Calculated properties

monoclinic Sn₂Si₃Ge₃ (space group Pm) was studied in vdW-DF3-opt2, where its unit cell volume equals 197.8 Å³ and its number of formula units Z equals 1. hexagonal Sc₃Zr₃FeBi₂ (space group P6̄2m) was studied in DFT-r2SCAN, where its unit cell volume (Z = 1) equals 208.2 Å³. Within DFT-PBEsol, Cd3HgS4 (space group P3m1) is found to have a unit cell volume (8 atoms) of 200.0 Å³ and a volume per atom of 25.00 Å³. trigonal BaTiO₃ (space group P3̄m1) was studied in DFT-r2SCAN, where its unit cell volume (Z = 5) equals 333.2 Å³. Within DFT-r2SCAN, cubic LaAg₄Ga (space group F4̄3m) is found to have a unit cell volume of 492.5 Å³, a number of formula units Z of 4 and a volume per atom of 20.52 Å³. Within PET-MAD-S 1.6 (machine-learned potential), In2Al2NAs3 (space group P3m1) is found to have a unit cell volume (Z = 1) of 177.6 Å³. Zr3ReAl3Si2 (space group P-62m) was studied in DFT-PBEsol, where its unit cell volume equals 152.7 Å³ and its number of atoms in the cell equals 9. cubic MnGa (space group Pm3̄m) was studied in DFT-PBE (remark: not the ground state), where its unit cell volume equals 28.44 Å³ and its number of atoms in the cell equals 2.